Calculated properties

Formula  Space group  System  Functional  Surface electron affinity [eV]
ordered In₀.₅Al₀.₅Sb(011̄8)  R3m  outermost layer InAlSb₂, subsurface InAlSb₂, from the bulk band edges  r2SCAN+rVV10  3.86
PtP2O6  Pmna  (001) surface, ending in half a plane of O over 2 O and PtP2, from the bulk band edges  r²SCAN  4.92
ordered In₀.₂₅Al₀.₇₅N(001)  Cm  outermost layer Al, subsurface N and N, from the bulk band edges  r²SCAN  2.75
ordered Ga₀.₆Al₀.₄P₀.₈Sb₀.₂(112̄0)  R3m  thickness t = 5.9 Å  r2SCAN+SOC  4.90